Calculated properties

r2SCAN with spin–orbit coupling gives Li4AlRuO6 (space group C2) a MAE/V of 0.95 MJ/m³ and an E_MCA of 0.61 meV per magnetic atom. r2SCAN with spin–orbit coupling predicts that Ca2FeNi3As4 (space group P-4m2) has a MAE/V of -0.50 MJ/m³ and an E_MCA of -0.51 meV per magnetic atom. r2SCAN with spin–orbit coupling gives CaCu5-type ThCo5 a MAE/V of 4.19 MJ/m³, an E_MCA of 0.44 meV per magnetic atom, a μ₀H_a of 11 T, a magnetic hardness parameter √(K/(μ₀M_s²)) of 2.39, an upper bound on (BH)_max of 183 kJ/m³ and a spin-only saturation magnetization μ₀M_s of 0.96 T. In experiments on ThCo5 (P6/mmm), the magnetic anisotropy constant is 2.6 MJ/m³ (298 K) and the saturation moment per atom is 0.783 μB (0 K). r2SCAN with spin–orbit coupling predicts that sodium ferrite (NaFeO2) (space group Pna21) has a MAE/V of 0.029 MJ/m³ and an E_MCA of 0.0097 meV per magnetic atom. r2SCAN with spin–orbit coupling gives CoIr (space group I41/amd) a MAE/V of -25.4 MJ/m³, an E_MCA of -4.0 meV per magnetic atom and a spin-only saturation magnetization μ₀M_s of 0.85 T. r2SCAN with spin–orbit coupling gives Sc2MnZnC (space group P4/mmm) a MAE/V of -0.51 MJ/m³ and an E_MCA of -0.25 meV per magnetic atom. r2SCAN with spin–orbit coupling gives Ca4Mn3RuSi4 (space group P-4m2) a MAE/V of 0.44 MJ/m³, an E_MCA of 0.22 meV per magnetic atom and a spin-only saturation magnetization μ₀M_s of 0.12 T. r2SCAN with spin–orbit coupling predicts that VRh4Zn2Sn (space group P4/mmm) has a MAE/V of -0.45 MJ/m³ and an E_MCA of -0.32 meV per magnetic atom. r2SCAN with spin–orbit coupling predicts that HfCrP (space group Pnma) has a MAE/V of 0.78 MJ/m³ and an E_MCA of 0.22 meV per magnetic atom. r2SCAN with spin–orbit coupling gives Ti3MnPd2Al3 (space group P-62m) a MAE/V of -0.22 MJ/m³, an E_MCA of -0.046 meV per magnetic atom and a spin-only saturation magnetization μ₀M_s of 0.06 T. r2SCAN with spin–orbit coupling predicts that Rh2Pt8Ag (space group C2/m) has a MAE/V of 1.56 MJ/m³, an E_MCA of 0.81 meV per magnetic atom, a μ₀H_a of 13 T, a magnetic hardness parameter √(K/(μ₀M_s²)) of 4.74, an upper bound on (BH)_max of 17 kJ/m³ and a spin-only saturation magnetization μ₀M_s of 0.29 T. r2SCAN with spin–orbit coupling gives LiFeBr4 (space group I-4) a MAE/V of 0.039 MJ/m³ and an E_MCA of 0.043 meV per magnetic atom. r2SCAN with spin–orbit coupling gives Y2FeAu (space group P4/mmm) a MAE/V of -0.97 MJ/m³ and an E_MCA of -0.54 meV per magnetic atom. r2SCAN with spin–orbit coupling gives Sc2MnSnC (space group P4/mmm) a MAE/V of 0.26 MJ/m³ and an E_MCA of 0.14 meV per magnetic atom. r2SCAN with spin–orbit coupling predicts that Cr2Pd6Au (space group Fmmm) has a MAE/V of 1.03 MJ/m³ and an E_MCA of 0.44 meV per magnetic atom. r2SCAN with spin–orbit coupling gives Nb12VAl3 (space group Pmmm) a MAE/V of 0.017 MJ/m³. r2SCAN with spin–orbit coupling gives YMn6Sn6 (space group P6/mmm) a MAE/V of -0.76 MJ/m³, an E_MCA of -0.20 meV per magnetic atom and a spin-only saturation magnetization μ₀M_s of 0.95 T. r2SCAN with spin–orbit coupling predicts that Sc3TaFe8 (space group R3m) has a MAE/V of 1.29 MJ/m³, an E_MCA of 0.17 meV per magnetic atom, a μ₀H_a of 3.4 T, a magnetic hardness parameter √(K/(μ₀M_s²)) of 1.33, an upper bound on (BH)_max of 184 kJ/m³ and a spin-only saturation magnetization μ₀M_s of 0.96 T. r2SCAN with spin–orbit coupling predicts that Na2Cr2SbS6 (space group C2/m) has a MAE/V of 0.0068 MJ/m³, an E_MCA of 0.0048 meV per magnetic atom and a spin-only saturation magnetization μ₀M_s of 0.26 T. r2SCAN with spin–orbit coupling predicts that MnZr2TaO8 (space group C2/m) has a MAE/V of 0.66 MJ/m³, an E_MCA of 0.60 meV per magnetic atom, a μ₀H_a of 5.2 T, a magnetic hardness parameter √(K/(μ₀M_s²)) of 2.83, an upper bound on (BH)_max of 21 kJ/m³ and a spin-only saturation magnetization μ₀M_s of 0.32 T. r2SCAN with spin–orbit coupling predicts that VH2 (space group I4/mmm) has a MAE/V of 0.80 MJ/m³ and an E_MCA of 0.099 meV per magnetic atom. r2SCAN with spin–orbit coupling gives Ti4Mn3Pt (space group Pmmm) a MAE/V of 0.41 MJ/m³, an E_MCA of 0.095 meV per magnetic atom and a spin-only saturation magnetization μ₀M_s of 0.09 T. r2SCAN with spin–orbit coupling predicts that Ba2CaRhO6 (space group Fm-3m) has a MAE/V of 0.25 MJ/m³ and an E_MCA of 0.23 meV per magnetic atom. r2SCAN with spin–orbit coupling gives CrCu5Ga2 (space group P4/mmm) a MAE/V of 0.13 MJ/m³ and an E_MCA of 0.085 meV per magnetic atom. r2SCAN with spin–orbit coupling predicts that BaCoNiP2 (space group I-4m2) has a MAE/V of 0.11 MJ/m³ and an E_MCA of 0.064 meV per magnetic atom. r2SCAN with spin–orbit coupling predicts that Ta2Co3Au2 (space group R-3m) has a MAE/V of 4.42 MJ/m³, an E_MCA of 0.97 meV per magnetic atom and a spin-only saturation magnetization μ₀M_s of 0.20 T. r2SCAN with spin–orbit coupling gives Fe3Co4Rh (space group P4/mmm) a MAE/V of 0.29 MJ/m³, an E_MCA of 0.025 meV per magnetic atom, a μ₀H_a of 0.34 T, a magnetic hardness parameter √(K/(μ₀M_s²)) of 0.28, an upper bound on (BH)_max of 492 kJ/m³ and a spin-only saturation magnetization μ₀M_s of 2.14 T. r2SCAN with spin–orbit coupling gives Fe2Pd4Pt3 (space group C2/m) a MAE/V of 0.64 MJ/m³, an E_MCA of 0.26 meV per magnetic atom, a μ₀H_a of 2.0 T, a magnetic hardness parameter √(K/(μ₀M_s²)) of 1.13, an upper bound on (BH)_max of 127 kJ/m³ and a spin-only saturation magnetization μ₀M_s of 0.80 T. r2SCAN with spin–orbit coupling gives Sc3Co8Al (space group R3m) a MAE/V of 0.23 MJ/m³, an E_MCA of 0.029 meV per magnetic atom, a μ₀H_a of 0.77 T, a magnetic hardness parameter √(K/(μ₀M_s²)) of 0.71, an upper bound on (BH)_max of 118 kJ/m³ and a spin-only saturation magnetization μ₀M_s of 0.77 T. r2SCAN with spin–orbit coupling gives V15WFe4 (space group P4/mmm) a MAE/V of -0.48 MJ/m³ and an E_MCA of -0.055 meV per magnetic atom. r2SCAN with spin–orbit coupling predicts that LiGaCr4S8 (space group F-43m) has a MAE/V of -0.049 MJ/m³ and an E_MCA of -0.019 meV per magnetic atom. r2SCAN with spin–orbit coupling gives Sr2NiRh4As3 (space group P-4m2) a MAE/V of -0.22 MJ/m³, an E_MCA of -0.24 meV per magnetic atom and a spin-only saturation magnetization μ₀M_s of 0.06 T.